Calculated properties

trigonal InAlVF6 (#149), temperature: 300 K
functional: r2SCAN+U
median group velocity vg of the heat carriers in the direction of maximum thermal conductivity: 1.5 km/s
median relaxation time of heat-carrying phonons along the highest-κ direction: 1.3 ps

orthorhombic germanium(IV) selenide (#43), Ga_Ge, 8a site, fractional coordinates 0, 0, 0, growth limit where the defect forms most readily
functional: r2SCAN+rVV10 with HSE06 band edges
remark: further charges may be stable
E_f(q = 0, EF = E_VBM): 0.83 eV
E_f(q = -1, EF = E_VBM): 1.59 eV

Rh5NiIn6 (P2/m), neutral Rh vacancy (site 2 of 3), 24-atom cell
functional: r²SCAN
electronic density of states near the Fermi level (within about 0.4 eV): 0.438 states/eV per atom

tetragonal Nb4CoNi (#124)
functional: r²SCAN
unscreened plasma frequency: 3.30 eV
root-mean-square Fermi velocity: 2.52 ×10⁵ m/s
resistivity–mean free path product (ρλ): 12.5 ×10⁻¹⁶ Ω m²
lowest free-carrier plasma energy: 3.23 eV
maximum plasma frequency: 3.45 eV
product of bulk resistivity and mean free path (ρ0λ) along the optimal axis: 11.7 ×10⁻¹⁶ Ω m²